{"compound": "TaCo2Al", "space_group": "Fm-3m, cubic", "system": "(001)-plane biaxial strain: -0.75%", "method": "hybrid DFT (HSE06)", "computed bandgap energy [eV]": 0.00}
{"compound": "YP5O14", "space_group": "C2/c, monoclinic", "system": "missing Y atom (V(Y)), Wyckoff position 4e (0, 0.47, 0.25), at the chemical potential limit most favorable to the defect", "method": "r2SCAN with HSE06 band edges", "E_f(q = +2, E_F = E_VBM) [eV]": 4.29, "E_f(q = +1, E_F = E_VBM) [eV]": 5.23, "E_f(q = 0, E_F = E_VBM) [eV]": 6.57, "E_f(q = -1, E_F = E_VBM) [eV]": 8.71, "E_f(q = -2, E_F = E_VBM) [eV]": 10.05, "E_f(q = -3, E_F = E_VBM) [eV]": 14.30}
{"compound": "NaMnCl3", "space_group": "R-3, rhombohedral", "system": "(0001) surface, thickness t = 12.3 Å", "method": "PBEsol+DMFT", "largest local d moment surviving at long times in the paramagnet [μB]": 4.880, "highest instantaneous on-site magnetic moment of the d electrons [μB]": 4.892}
{"compound": "Ge3S2Te4", "space_group": "P3m1, trigonal", "system": "P = 1 GPa", "method": "rev-vdW-DF2", "volume per atom [A^3/atom]": 24.2}
{"compound": "Ca6Mg2In", "space_group": "P-3m1, trigonal", "method": "DFT (r2SCAN)", "Ca 3d contribution to N(E_F) in states per eV per Ca atom": 0.90, "In 5s contribution to N(E_F) in states per eV per In atom": 0.022, "In 5p contribution to N(E_F) in states per eV per In atom": 0.54}
{"compound": "Ba2Sb2As", "space_group": "Immm", "method": "r2SCAN+rVV10", "ρλ product along the least favorable axis [×10⁻¹⁶ Ω m²]": 745}
{"compound": "La12Co5Pt", "space_group": "C2/m, monoclinic", "method": "r2SCAN+rVV10", "g(E_F) [per eV per atom]": 0.93}
{"compound": "SnS2", "space_group": "R-3m", "system": "interstitial Sn", "method": "r2SCAN+rVV10 with HSE06 band edges", "remark": "further charges may be stable", "ZPL energy for hole capture by the +2 charge state [eV]": 1.46, "E_rel (h⁺ capture at q = +2) [eV]": 0.40, "average vibrational quantum for hole capture by a center of charge +2 [meV]": 27, "HR factor S, lower limit (h⁺ capture, charge state +2)": 15.0, "classical hole capture barrier (q = +2) [eV]": 0.70, "luminescence peak if a centre of charge +2 captures a hole radiatively [eV]": 1.06}
{"compound": "cubic BaF2(111)/hexagonal Ti(0001)", "method": "r2SCAN+rVV10", "remark": "an idealized interface; this method failed its lab check", "inverse interface capacitance 1/C_i (ions relaxed) [m²/F]": -1.2, "additional equivalent oxide thickness (EOT) including ionic relaxation [angstrom]": -0.4}
{"compound": "Nb2AlC", "space_group": "R3m, rhombohedral", "method": "DFT (r2SCAN)", "wavenumber of the lowest-lying optical phonon at the Brillouin zone centre (negative if imaginary) [cm^-1]": 179.0}
{"compound": "Bi2S3", "space_group": "R-3m, rhombohedral", "system": "T = 300 K", "method": "r2SCAN+rVV10", "κ_L along a in a single 100 nm grain [W/mK]": 2.6, "phonon thermal conductivity in the b direction inside one 100 nm grain [W/mK]": 2.6, "c-axis κ_ph within one 100 nm crystallite [W/mK]": 0.56}
{"compound": "C9H10N4O3", "space_group": "P-1, triclinic", "method": "r2SCAN+rVV10", "C44 [GPa]": 4.5, "C55 [GPa]": 10.3, "C66 [GPa]": 7.6, "C14 [GPa]": 1.6, "C15 [GPa]": -3.0, "C16 [GPa]": -1.5}
{"compound": "Rb3KZn2Pb2", "space_group": "Pm, monoclinic", "method": "DFT (PBEsol)", "remark": "doubtful: the gap is so narrow that the bands may be inverted", "m_h* (harmonic average over directions) [mₑ]": 0.924}
{"compound": "Be2Te7Cl6", "space_group": "Pnnm, orthorhombic", "system": "S-on-Cl substitution (S(Cl)), site multiplicity 8, Wyckoff letter h, frac. coords 0.14 0.15 0.15", "method": "r2SCAN+rVV10 with HSE06 band edges", "zero-phonon line for electron capture in charge state 0 [eV]": 1.23, "structural relaxation energy after a defect of charge 0 captures an electron [eV]": 0.52, "average vibrational quantum for electron capture by a centre of charge 0 [meV]": 13, "lower bound on the Huang–Rhys factor S for electron capture in charge state 0": 39.5, "classical activation energy for non-radiative electron capture by a centre of charge 0 [eV]": 0.25, "PL band maximum ħω_max for radiative capture of a CBM electron in charge state 0 [eV]": 0.71}
{"compound": "ilmenite-type TlSbO3", "space_group": "R-3", "method": "r2SCAN+rVV10", "Tl c-axis RMS displacement at 298 K [angstrom]": 0.132, "r.m.s. amplitude of thermal vibration of Tl transverse to the c-axis at T = 298 K [angstrom]": 0.128, "Sb c-axis RMS displacement at 298 K [angstrom]": 0.131, "r.m.s. amplitude of thermal vibration of Sb transverse to the c-axis at T = 298 K [angstrom]": 0.068, "O c-axis RMS displacement at 298 K [angstrom]": 0.141, "r.m.s. amplitude of thermal vibration of O transverse to the c-axis at T = 298 K [angstrom]": 0.094}
{"compound": "CoPtAs", "space_group": "F-43m, cubic", "system": "at the lattice parameters of CoNiAs", "method": "DFT (PBEsol)", "magnetic moment per atom [μ_B/atom]": 0.00}